First-principles data

crystal; space group; system; theory; azimuthally averaged tensile surface stress [N/m]
LaIr5; No. 191; (11-20) surface, top layer a half layer of Ir, then LaIr3; r²SCAN; 1.5